Calculated properties

Rh2FeSi (space group No. 63) / DFT-r2SCAN / electronic DOS at the Fermi energy 0.45 per eV per atom
Ca2TiO4 (space group Fddd) / DFT-r2SCAN / elastic shear modulus 39.1 GPa / E-modulus 103 GPa / Poisson's ratio (μ) 0.32 / density 3.18 g/cm^3 / inverse volume compressibility 94.7 GPa / universal anisotropy factor A_U 2.0
MgCo2Ga (space group No. 123) / DFT-r2SCAN / first-neighbor distance r(Co–Ga) 2.56 angstrom / first-neighbor distance r(Mg–Co) 2.56 angstrom
Fr2SbF8 (space group No. 12) / DFT-r2SCAN / depth of the opposite-spin VBM below the overall VBM 0.31 eV / CBM offset between the two spin channels 2.35 eV
Sr(VO)2(PO4)2 (space group No. 43) / r2SCAN+U / density 3.96 g/cm^3 / decomposition energy (negative if stable) -4 meV atom⁻¹
2H-YCuO2 (space group P63/mmc), +2.4% biaxial strain in the (10-10) plane / DFT-HSE06 / theoretical energy gap 3.93 eV; vs experiment: unstrained YCuO2 (phase not stated): optical gap = 3.5 eV
Hg2SnGeAs4(001) surface (space group No. 82) / r2SCAN+rVV10 / surface energy γ 0.67 J/m²
AgNpCl6 (space group No. 148) / r2SCAN+rVV10 shifted to the HSE06 gap / theoretical energy difference ΔE (absorption onset minus band gap) 0.00 eV / energy at which direct absorption first reaches 10 per micrometre 1.75 eV / 589 nm absorption coefficient due to k-conserving transitions 15 per μm / photovoltaic efficiency limit of a 0.5 μm film from direct optical transitions 29.6 %
MgIr4Ga3 (space group No. 123) / DFT-r2SCAN / volume-specific absorption cross-section σ_abs/V of a small sphere in H₂O (400–700 nm) 15 μm²/μm³ / volume-specific absorption cross-section σ_abs/V of a small sphere in H₂O (700–1350 nm) 7.6 μm²/μm³
MoFeRuZn (space group F-43m) / DFT-r2SCAN / average net Bader charge per Mo atom 0.49 e / average net Bader charge per Fe atom 0.13 e / average net Bader charge per Ru atom -0.74 e / average net Bader charge per Zn atom 0.12 e
Rb2CuMnBr6 (space group No. 139) / r2SCAN+U+rVV10 / first-neighbor distance r(Cu–Br) 2.47 angstrom / first-neighbor distance r(Mn–Br) 2.54 angstrom / first-neighbor distance r(Rb–Br) 3.65 angstrom
orthorhombic ZnSiN2, gold replacing silicon, 1-in-8 replacement / DFT-r2SCAN / theoretical largest energy gap near the Fermi level 1.679 eV / theoretical highest occupied to lowest unoccupied eigenvalue gap 0.550 eV